Computed values

Q: What does PBEsol give for monoclinic Pb2Be2P3Sb (space group C2)?
A: The conventional cell volume is 356.5 Å³ and the number of formula units Z is 2.

Task: estimate the r2SCAN result for cubic GaAgCuMg (space group F-43m).
Answer: conventional cell volume (Z = 4) 246.7 Å³ and volume per atom 15.42 Å³

Q: What does r²SCAN+U give for tetragonal TaTi2O6 (space group P-421m)?
A: The conventional cell volume (Z = 2) is 199.4 Å³ and the volume per atom is 11.08 Å³.

Q: What does PBEsol give for hcp Mg (space group P63/mmc)?
A: The conventional cell volume (2 atoms) is 45.01 Å³.

Task: estimate the PBE result for orthorhombic CaLi3H5 (space group Cmcm).
Answer: conventional cell volume 352.8 Å³ and number of formula units Z 4

Q: What does r2SCAN give for monoclinic Lu2GaInO6 (space group C2/m)?
A: The conventional cell volume is 226.6 Å³ and the number of formula units Z is 2.

Q: What does r²SCAN+U give for orthorhombic Cu3Ba2O5 (space group Cmmm)?
A: The conventional cell volume is 299.8 Å³ and the number of atoms in the cell is 20.

Task: estimate the r2SCAN result for tetragonal In4Rb (space group I4/mmm).
Answer: conventional cell volume 309.8 Å³, number of formula units Z 2 and volume per atom 30.98 Å³

Task: estimate the r2SCAN result for Tb2Ge2O7 (space group Fd-3m).
Answer: conventional cell volume (Z = 8) 983.8 Å³

Task: estimate the r2SCAN result for orthorhombic Al4Li (space group Cmmm).
Answer: conventional cell volume (20 atoms) 320.2 Å³

Task: estimate the r2SCAN result for La2Y2GePTe2 (space group P2/m).
Answer: conventional cell volume (8 atoms) 235.9 Å³ and volume per atom 29.48 Å³

Task: estimate the r²SCAN+D3(BJ) result for Cd6S2SeTe3 (space group P3m1).
Answer: conventional cell volume (12 atoms) 361.9 Å³

Q: What does SevenNet-l3i5 (machine-learned potential) give for trigonal PbAs2O6 (space group P-31m)?
A: The conventional cell volume is 119.3 Å³ and the number of formula units Z is 1.

Q: What does r2SCAN give for La2Zn6Sn3 (space group P-62m)?
A: The conventional cell volume (11 atoms) is 241.2 Å³ and the volume per atom is 21.93 Å³.

Task: estimate the PBE+D3(BJ) result for monoclinic AsNbS4 (space group Cm).
Answer: conventional cell volume (12 atoms) 240.0 Å³ and volume per atom 20.00 Å³

Q: What does rVV10 give for monoclinic Hf5S8Se2 (space group C2/m)?
A: The conventional cell volume is 701.6 Å³ and the number of formula units Z is 2.

Task: estimate the r²SCAN+rVV10 result for CdSe (space group Cmcm).
Answer: conventional cell volume 197.5 Å³ and number of formula units Z 4

Q: What does r2SCAN give for ZrNiPd2 (space group I4/mmm)?
A: The conventional cell volume (Z = 2) is 121.2 Å³.

Q: What does PBEsol give for orthorhombic RuW5Ti6 (space group Immm)?
A: The conventional cell volume is 366.1 Å³ and the number of atoms in the cell is 24.

Q: What does rVV10 give for triclinic C14H4S12 (space group P-1)?
A: The conventional cell volume is 454.7 Å³, the number of formula units Z is 1 and the volume per atom is 15.16 Å³.

Task: estimate the r2SCAN result for cubic GaIr (space group P213).
Answer: conventional cell volume 114.8 Å³, number of atoms in the cell 8 and volume per atom 14.35 Å³

Task: estimate the rigid-ion Morse (force field) result for rhombohedral TiSrO3 (space group R3m) (remark: doubtful).
Answer: conventional cell volume (hexagonal axes) 181.1 Å³ and number of formula units Z 3

Q: What does PBEsol give for cubic InCsH4 (space group F-43m)?
A: The conventional cell volume (24 atoms) is 508.6 Å³.

Task: estimate the MACE-MPA-0 (machine-learned potential) result for trigonal Ir2Sr2Ba2O9 (space group P-3m1).
Answer: conventional cell volume (15 atoms) 250.2 Å³